Calculations on C3In3Mo2Sc4 [C2/c, no. 15] with r2SCAN meta-GGA yield a plasma energy of 2.78 eV, an rms band velocity at the Fermi level of 3.84 ×10⁵ m/s, a ρλ of 26.9 ×10⁻¹⁶ Ω m², a lowest Drude plasma frequency of 1.22 eV, a largest principal value of ω_p of 3.30 eV and a ρ × λ (best axis) of 19.1 ×10⁻¹⁶ Ω m².
Calculations on B2Ni13Yb3 [P6/mmm, no. 191] with r2SCAN meta-GGA yield a plasma energy of 2.87 eV, an rms band velocity at the Fermi level of 1.69 ×10⁵ m/s, a lowest Drude plasma frequency of 2.75 eV and a largest principal value of ω_p of 3.11 eV.
Calculations on As2Ni6P4Sr3 [Immm, no. 71] with r2SCAN meta-GGA yield a plasma energy of 4.00 eV, an rms band velocity at the Fermi level of 4.20 ×10⁵ m/s, a ρλ of 13.8 ×10⁻¹⁶ Ω m², a lowest Drude plasma frequency of 2.90 eV, a largest principal value of ω_p of 4.93 eV and a ρ × λ (best axis) of 9.18 ×10⁻¹⁶ Ω m².
With r2SCAN meta-GGA, we obtain for NiSc2Zn [P4/mmm, no. 123] a plasma energy of 4.91 eV, an rms band velocity at the Fermi level of 4.84 ×10⁵ m/s, a ρλ of 10.2 ×10⁻¹⁶ Ω m², a lowest Drude plasma frequency of 4.75 eV, a largest principal value of ω_p of 5.22 eV and a ρ × λ (best axis) of 9.04 ×10⁻¹⁶ Ω m².
With r2SCAN meta-GGA, we obtain for Au2Ga2Y [I4/mmm, no. 139] a plasma energy of 6.07 eV, an rms band velocity at the Fermi level of 8.27 ×10⁵ m/s, a ρλ of 12.0 ×10⁻¹⁶ Ω m², a lowest Drude plasma frequency of 5.78 eV, a largest principal value of ω_p of 6.61 eV and a ρ × λ (best axis) of 10.3 ×10⁻¹⁶ Ω m².
Calculations on B5Ir3Ta2 [Imm2, no. 44] with r2SCAN meta-GGA yield a plasma energy of 4.10 eV, an rms band velocity at the Fermi level of 5.31 ×10⁵ m/s, a ρλ of 16.5 ×10⁻¹⁶ Ω m², a lowest Drude plasma frequency of 2.50 eV, a largest principal value of ω_p of 5.30 eV and a ρ × λ (best axis) of 9.84 ×10⁻¹⁶ Ω m².
Calculations on Ba2Mg5Zn4 [C2/m, no. 12] with r2SCAN meta-GGA yield a plasma energy of 3.16 eV, an rms band velocity at the Fermi level of 4.34 ×10⁵ m/s, a ρλ of 23.7 ×10⁻¹⁶ Ω m², a lowest Drude plasma frequency of 2.68 eV, a largest principal value of ω_p of 3.56 eV and a ρ × λ (best axis) of 20.4 ×10⁻¹⁶ Ω m².
Calculations on MgHfRhPd [F-43m] with r2SCAN meta-GGA yield a plasma energy of 5.67 eV, an rms band velocity at the Fermi level of 6.44 ×10⁵ m/s and a ρλ of 10.1 ×10⁻¹⁶ Ω m².
With r2SCAN meta-GGA, we obtain for Zr3NiRhCuAl3 [P-6] a plasma energy of 2.90 eV, an rms band velocity at the Fermi level of 4.21 ×10⁵ m/s, a ρλ of 25.9 ×10⁻¹⁶ Ω m², a lowest Drude plasma frequency of 1.05 eV, a largest principal value of ω_p of 4.80 eV and a ρ × λ (best axis) of 9.65 ×10⁻¹⁶ Ω m².
Calculations on AgPuRbS2Se [P21/m, no. 11] with r2SCAN+rVV10 yield a plasma energy of 0.51 eV, an rms band velocity at the Fermi level of 0.95 ×10⁵ m/s, a ρλ of 220 ×10⁻¹⁶ Ω m², a lowest Drude plasma frequency of 0.08 eV, a largest principal value of ω_p of 0.80 eV and a ρ × λ (best axis) of 110 ×10⁻¹⁶ Ω m².
With r2SCAN meta-GGA, we obtain for AlAm3O5 [I4/mcm, no. 140] a plasma energy of 0.60 eV, an rms band velocity at the Fermi level of 0.57 ×10⁵ m/s, a ρλ of 86.3 ×10⁻¹⁶ Ω m², a lowest Drude plasma frequency of 0.45 eV, a largest principal value of ω_p of 0.67 eV and a ρ × λ (best axis) of 71.9 ×10⁻¹⁶ Ω m².
Calculations on Sc5Mg4Cu [P4/mmm] with r2SCAN meta-GGA yield a plasma energy of 3.40 eV, an rms band velocity at the Fermi level of 3.45 ×10⁵ m/s, a ρλ of 16.2 ×10⁻¹⁶ Ω m², a lowest Drude plasma frequency of 3.30 eV, a largest principal value of ω_p of 3.45 eV and a ρ × λ (best axis) of 16.0 ×10⁻¹⁶ Ω m².